Compound; Symmetry; Case; Theory; Remark; Result
O4SiZn2-III; Pnma; silicon self-interstitial (Si(i)), at the defect's most favorable μ limit; r2SCAN with HSE06 band edges; further charges may be stable; "formation energy with Fermi level at valence band top (charge +2) -1.16 eV; formation energy with Fermi level at valence band top (charge 0) 6.23 eV"
AuCuGa2O4; P-6m2; gold vacancy (V(Au)), at the defect's most favorable μ limit; r2SCAN with HSE06 band edges; -; "formation energy with Fermi level at valence band top (charge 0) 0.68 eV; formation energy with Fermi level at valence band top (charge -1) 0.74 eV"
orthorhombic Ca2Si; -; calcium self-interstitial (Ca(i)), at the defect's most favorable μ limit; r2SCAN with HSE06 band edges; further charges may be stable; "formation energy with Fermi level at valence band top (charge +2) 1.46 eV; formation energy with Fermi level at valence band top (charge +1) 2.14 eV; formation energy with Fermi level at valence band top (charge 0) 2.85 eV"
CsLiSO4; Pnma; N on O's site, site 4c at 0.27 0.25 0.73, in the growth that favours it most; r2SCAN with HSE06 band edges; The perfect crystal gains by a distortion that a defect or a carrier set off in another calculation, so it is probably unstable at 0 K, and these numbers are for the undistorted form; "formation energy with Fermi level at valence band top (charge +1) 2.01 eV; formation energy with Fermi level at valence band top (charge 0) 3.34 eV; formation energy with Fermi level at valence band top (charge -1) 6.64 eV"